Calculated properties

Q: What does r²SCAN+rVV10 give for AuBaSb (P-6m2)?
A: The formation energy from the elements is -1.04 eV/atom.